{"compound": "Li5Mg2N3", "space_group": "R-3m", "method": "DFT (r2SCAN)", "unit-cell volume (hexagonal axes, Z = 3) [Å³]": 312.0}
{"compound": "MoLa3O6", "space_group": "P63/mcm", "method": "DFT (r2SCAN)", "unit-cell volume (Z = 2) [Å³]": 373.0}
{"compound": "NbCaB4", "space_group": "P6/mmm", "method": "DFT (r2SCAN)", "unit-cell volume [Å³]": 62.69, "number of atoms in the cell": 6}
{"compound": "Pd2SrGeP", "space_group": "I4mm", "method": "PET-OMAD-S (machine-learned potential)", "unit-cell volume [Å³]": 182.1, "number of formula units Z": 2}
{"compound": "Rb2Ge2O3", "space_group": "I213", "method": "DFT (r2SCAN)", "unit-cell volume [Å³]": 569.0, "number of atoms in the cell": 28}
{"compound": "Mo3N2", "space_group": "R-3c", "method": "HSE12", "unit-cell volume (hexagonal axes, 30 atoms) [Å³]": 330.6, "volume per atom [Å³]": 11.02}
{"compound": "NbSiC2", "space_group": "Cm", "method": "DFT (LDA)", "unit-cell volume (Z = 10) [Å³]": 445.0}
{"compound": "Cr", "space_group": "Im-3m", "method": "MEAM (force field)", "unit-cell volume [Å³]": 23.91, "number of atoms in the cell": 2}
{"compound": "Sc2CuCsS4", "space_group": "Cmcm", "method": "DFT (r2SCAN)", "unit-cell volume [Å³]": 699.8, "number of formula units Z": 4}
{"compound": "InNaSe2", "space_group": "R-3m", "method": "DFT-PBEsol", "unit-cell volume (hexagonal axes) [Å³]": 284.5, "number of formula units Z": 3}
{"compound": "CdPb5Se6", "space_group": "C2/m", "method": "SevenNet-0 (machine-learned potential)", "unit-cell volume [Å³]": 694.8, "number of formula units Z": 2, "volume per atom [Å³]": 28.95}
{"compound": "AlB2-type NbB2", "method": "DFT (LDA)", "unit-cell volume (Z = 1) [Å³]": 26.88}
{"compound": "GeAl2", "space_group": "P-3m1", "method": "DFT-PBE", "unit-cell volume (3 atoms) [Å³]": 52.12}
{"compound": "Al2AuNb", "space_group": "P4/mmm", "method": "MACE-MPA-0 (machine-learned potential)", "unit-cell volume (Z = 1) [Å³]": 65.27}
{"compound": "TiGa", "space_group": "P4/nmm", "method": "WC", "unit-cell volume [Å³]": 64.40, "number of formula units Z": 2}
{"compound": "AlNa2F5", "space_group": "P4/mmm", "method": "WC", "unit-cell volume [Å³]": 110.7, "number of atoms in the cell": 8}